MoHf₄Ge₃ [I4/mcm]
functional: DFT (r2SCAN)
resistivity × MFP, worst axis: 33.4 ×10⁻¹⁶ Ω m²

CrMnCuSe₄ [Imma]
functional: DFT (r2SCAN)
remark: metallic, and in good metals electrons carry most of the heat
K/G: 2.51
P-wave velocity VP: 4.49 km/s
transverse sound velocity: 2.29 km/s
average speed of sound: 2.57 km/s
T_Debye: 281 K
theoretical minimum κL: 0.68 W/m·K